NiSi2 (space group Fm-3m) / RPBE / unit cell volume (Z = 4) 164.3 Å³
strontium zirconate (space group Amm2) / SevenNet-l3i5+D3(BJ) (machine-learned potential) / cell volume V 146.2 Å³ / number of atoms in the cell 10
Zr6IrPd (space group I4/mmm) / DFT (r2SCAN) / conventional cell volume (Z = 2) 328.2 Å³ / volume per atom 20.51 Å³
MgZnSnO4 (space group Imma) / AM05 / unit cell volume (Z = 4) 325.6 Å³
ZnAl6As4Se4 (space group P-421m) / r2SCAN+rVV10 / cell volume (Z = 2) 696.9 Å³ / volume per atom 23.23 Å³
Cu4SnTe4 (space group P1) / r2SCAN+rVV10 / cell volume (Z = 6) 1361 Å³
Zr2CdC (space group P63/mmc) / DFT (r2SCAN) / volume of the conventional unit cell (Z = 2) 147.0 Å³ / volume per atom 18.37 Å³
Cd3HgSe4 (space group R3m) / DFT (PBEsol) / unit cell volume (hexagonal axes) 679.4 Å³ / number of formula units Z 3
Na7Ti16O32 (space group Pm) / DFT (r2SCAN) / cell volume V 581.9 Å³ / number of atoms in the cell 55
CaPdPtGe2 (space group I-4m2) / DFT (r2SCAN) / cell volume V (Z = 2) 188.3 Å³ / volume per atom 18.83 Å³
NaAgPa2N4 (space group P-3m1) / hybrid DFT (HSE06) / unit cell volume 129.8 Å³ / number of formula units Z 1
Ta2WN3 (space group P-6m2) / PET-MAD-S 1.6 (machine-learned potential) / unit cell volume (6 atoms) 63.28 Å³ / volume per atom 10.55 Å³
Ti3CoIr2Rh3Al3 (space group Imm2) / DFT (PBEsol) / unit cell volume 327.2 Å³ / number of formula units Z 2
Fe4Co5Al3 (space group Imm2) / DFT (r2SCAN) / unit cell volume (24 atoms) 275.1 Å³
BaSrHfS4 (space group P21/m) / DFT (r2SCAN) / volume of the unit cell (Z = 2) 408.9 Å³ / volume per atom 29.21 Å³
FrCsPb2F6 (space group Fm-3m) / DFT (PBEsol) / volume of the unit cell (Z = 4) 897.8 Å³ / volume per atom 22.45 Å³